Q: What does PET-OMat-S+D3(BJ) (machine-learned potential) give for MgGeO3 (Pmma)?
A: The unit cell volume (10 atoms) is 115.3 Å³ and the volume per atom is 11.53 Å³.

Task: estimate the r2SCAN result for Li8PoO6 (R-3, No. 148).
Answer: volume of the conventional unit cell (hexagonal axes) 432.4 Å³ and number of formula units Z 3